We ran HSE06 on USbTe in P4/nmm and found that its total magnetic moment per formula unit is 2.81 μB.

When Sr3CeS7 in Imm2, #44 is calculated with r2SCAN+rVV10, the total magnetic moment per formula unit is 0.00 μB.

We ran PBEsol on Pd3Cu2Zn in P-3m1, #164 and found that its total magnetic moment per formula unit is 0.00 μB.

We ran r2SCAN+rVV10 on RbAgScBr6 in P312, #149 and found that its total magnetic moment per formula unit is 1.00 μB.